[PET-MAD-S 1.6 (machine-learned potential)] SrLa2S2F4 (I4/mmm), -0.5% biaxial strain in the (001) plane: lowest zone-center optical phonon frequency (negative if imaginary) = 68.98 cm-1
[r2SCAN meta-GGA] Mn2P2S7 (C2): energy above the hull (EAH) = 54 meV/atom, atomisation energy per atom = 3.64 eV/atom, ρ_calc = 2.63 g/cm3
[G0W0 from r2SCAN, with spin-orbit coupling where it matters, at 300 K] rhombohedral S3 Sc1 Sn1 (R-3), start: r²SCAN, carriers: holes: DOS mass of holes mdh from G0W0 quasiparticle bands = 4.12 m_0
[HSE06 hybrid DFT] RbBiCr4O14 (P21/c), Rb vacancy (remark: further charges may be stable): (+1/-1) level relative to the valence band maximum = 0.94 eV, (+1/-1) level's depth below the conduction band minimum = 2.49 eV
[r2SCAN+rVV10 shifted to the HSE06 gap] monoclinic Li2 Pa1 Rb2 S4 (C2/m): n at 589 nm along the indicatrix axis 5° from the crystallographic c axis = 2.04, n (λ = 589 nm, E at 30° to b) = 2.14, n (λ = 589 nm, E at 33° to a) = 2.14
[HSE06 hybrid DFT] rhombohedral At1 Cl2 Cs1 (R-3m): computed smallest direct gap = 3.38 eV, computed Eg (with SOC) = 2.66 eV, computed minimum direct band gap with spin-orbit coupling = 2.93 eV
[r2SCAN+U] monoclinic Ba1 Ca1 F7 Fe1 (P2/c): energy above the hull (EAH) = 3 meV/atom, ρ_calc = 4.31 g/cm3
[r2SCAN meta-GGA] tetragonal Ca1 Hf1 Ir2 Nb1 (I-4m2): Nb-site Vzz = 7.74 ×10²¹ V/m², Nb-site field-gradient asymmetry parameter = 0.00, magnitude of e²qQ/h at the Nb site = 59.9 MHz, highest ν_NQR(Nb) = 9.99 MHz